Calculated properties

formula	symmetry	method	E_b^exc of the direct-exciton ground state [eV]	photon energy of the first optically allowed exciton resonance [eV]
MgRbN₃O₆	R3	HSE06+BSE	3.283	3.539